Simulation summary

Re2Fe2Ca3O12 (space group P1, #1) was studied in r2SCAN+U, where its electron effective mass perpendicular to the ac plane equals 1.3 m_0, its a-axis electron effective mass equals 16 m_0 and its electron effective mass m_e* along the c direction equals 42 m_0.
RaAlBO3F2 (space group P-62c, #190) was studied in r2SCAN shifted to the HSE06 gap, where its direct absorption onset at α = 1 μm⁻¹ equals 8.43 eV, its calculated absorption onset relative to the band gap equals 0.70 eV, its direct absorption onset at α = 10 μm⁻¹ equals 9.30 eV, its direct contribution to the absorption coefficient at 589 nm equals 0.00 per μm and its ideal solar cell efficiency η (thickness L = 0.5 μm, direct absorption) equals 0.0 %.
VCuRb2S4 (space group Fddd, #70) was studied in r2SCAN and r2SCAN+rVV10, where its static dielectric constant ε_0 equals 7.0.
Within DFT-PBEsol, Ir3Ge (space group Pm-3m, #221) is found to have a N(E) within ~0.2 eV of E_F of 1.041 states/eV per atom, an average Fermi velocity of 2.722 10⁵ m/s, a VRH shear modulus G of 127.8 GPa, an E_VRH of 336.8 GPa, an elastic stiffness constant C11 of 427.4 GPa and an elastic stiffness constant C12 of 248.6 GPa.